Simulation summary

* BaZn(BO3)F [P-6]: DFT (r2SCAN) (remark: without LO-TO splitting) top zone-centre optical mode 1252 cm⁻¹